DFT results

DFT (r2SCAN) run on Fe2Rh3Al (Cmmm) finished: shear modulus = 99.3 GPa, Young's modulus = 258 GPa, Poisson ratio = 0.30, density = 9.29 g/cm³, hydrostatic bulk modulus = 213 GPa, universal anisotropy index = 0.17